* B₂AlN₃ (space group #156): DFT (PBEsol) conventional cell volume 88.43 Å³, number of formula units Z 2
* Nb₂BaK₂O₇ (space group #139): r2SCAN+rVV10 conventional cell volume 350.2 Å³, number of atoms in the cell 24
* Al2P2SeS5 (space group Cm): rVV10 conventional cell volume 466.3 Å³, number of atoms in the cell 20
* Cu₂ThP₂ (space group #164): DFT (r2SCAN) conventional cell volume 90.30 Å³, number of formula units Z 1
* Pd₂Mg₄Ca (space group #136): MACE-MPA-0 (machine-learned potential) conventional cell volume (Z = 2) 301.5 Å³
* GaHf₄GeC₂ (space group #187): MACE-MPA-0 (machine-learned potential) conventional cell volume 129.2 Å³, number of atoms in the cell 8
* NiRhZn₄ (space group #139): PET-OMat-S (machine-learned potential) conventional cell volume (12 atoms) 196.1 Å³
* LaAu (space group Pm-3m): PET-OMat-S (machine-learned potential) conventional cell volume (Z = 1) 54.32 Å³, volume per atom 27.16 Å³
* NiMnTe₂O₈ (space group #164): hybrid DFT (HSE06) (remark: doubtful: the run may have ended in a false, metastable or unconverged electronic or spin state) conventional cell volume (Z = 1) 158.1 Å³
* InMg₂C (space group #147): DFT (r2SCAN) conventional cell volume 1187 Å³, number of formula units Z 14, volume per atom 21.20 Å³
* Zn3N2 (space group P-3m1): DFT (r2SCAN) conventional cell volume 194.1 Å³, number of formula units Z 3
* HgKCl₃ (space group #221): PET-OMAD-S (machine-learned potential) conventional cell volume (Z = 1) 142.2 Å³
* cubic gallium monoarsenide: DFT (r2SCAN) conventional cell volume 181.9 Å³, number of formula units Z 4
* PtPdTeSe (space group #94): hybrid DFT (HSE06) conventional cell volume (Z = 12) 1064 Å³
* ZrHf₂SSe₅ (space group #8): rev-vdW-DF2 conventional cell volume (Z = 2) 441.1 Å³
* antiperovskite lithium oxide chloride: SevenNet-0 (machine-learned potential) conventional cell volume (Z = 1) 59.46 Å³
* hafnium(IV) silicate (space group #4): DFT (PBEsol) conventional cell volume 498.3 Å³, number of atoms in the cell 24
* Sc₃C (space group #166): DFT (r2SCAN) conventional cell volume (hexagonal axes) 239.9 Å³, number of formula units Z 3, volume per atom 19.99 Å³
* B2 CoAl (space group Pm-3m): DFT (LDA) conventional cell volume 21.93 Å³, number of atoms in the cell 2, volume per atom 10.96 Å³
* Au₈Pd₂CaSr (space group #44): PET-OMat-S (machine-learned potential) conventional cell volume (24 atoms) 501.3 Å³
* ZnRu₄Ti₅ (space group #123): DFT (r2SCAN) conventional cell volume 145.7 Å³, number of formula units Z 1
* NbCoF₆ (space group #87): r2SCAN+U conventional cell volume 423.7 Å³, number of atoms in the cell 32
* Pt₆CrV (space group #187): MACE-MPA-0 (machine-learned potential) conventional cell volume 119.5 Å³, number of atoms in the cell 8
* AgZn₅ (space group #123): hybrid DFT (HSE06) conventional cell volume 92.43 Å³, number of atoms in the cell 6
* Rh₄SrP₃ (space group #123): SOGGA conventional cell volume (Z = 1) 127.7 Å³
* Zr₂NbC (space group #63): HSEsol conventional cell volume 259.3 Å³, number of formula units Z 4
* Cu₂GeTe₂Se (space group #36): HSE06+D3 conventional cell volume (24 atoms) 575.3 Å³
* cubic PSN: hybrid DFT (HSE06) conventional cell volume 535.0 Å³, number of formula units Z 4
* MgLiCsO₂ (space group #12): BEEF-vdW conventional cell volume (Z = 4) 324.0 Å³, volume per atom 16.20 Å³
* Y₂AgGe₂ (space group #127): DFT (PBE) conventional cell volume 218.6 Å³, number of formula units Z 2
* Ca₃STe₂ (space group #164): hybrid DFT (HSE06) conventional cell volume (6 atoms) 174.6 Å³
* SnAl₂SrO₆ (space group #123): SevenNet-l3i5 (machine-learned potential) conventional cell volume 107.2 Å³, number of formula units Z 1